Calculations on the indium aluminum nitride InAl2N3 (space group Imm2) (+2.4% (001) biaxial strain) with DFT-PBEsol yield a lowest zone-centre optic mode frequency (negative when imaginary) of 172.3 cm^-1, a direction-averaged lattice contribution to the thermal conductivity at 300 K of 70.21 W/(m·K) and a mean phonon thermal conductivity κph at 300 K, excluding phonon-isotope scattering of 70.50 W/(m·K).